FePdCu2 (space group No. 119), uud spin arrangement by DFT-LDA → net magnetic moment μ 0.27 Bohr magnetons per atom
RbCuMnS3 (space group No. 11) by r2SCAN meta-GGA → net magnetic moment μ 0.50 Bohr magnetons per atom
RhSi2 (space group Fm-3m) by r2SCAN meta-GGA → net magnetic moment μ 0.00 Bohr magnetons per atom
Li6MnO4 (space group No. 111) by r²SCAN+U → net magnetic moment μ 0.00 Bohr magnetons per atom
TmAgTe2 (space group No. 164) by r²SCAN+rVV10 (remark: 4f moments left out) → net magnetic moment μ 0.00 Bohr magnetons per atom
YBiIrSe5 (space group No. 26) by r²SCAN+rVV10 → net magnetic moment μ 0.00 Bohr magnetons per atom
Hf6CrMn3Ga2N2 (space group No. 74) by r2SCAN meta-GGA (remark: the magnetic order is undecided) → net magnetic moment μ 0.00 Bohr magnetons per atom
NaCaMgZrCo3Si3 (space group No. 129) by r2SCAN meta-GGA → net magnetic moment μ 0.00 Bohr magnetons per atom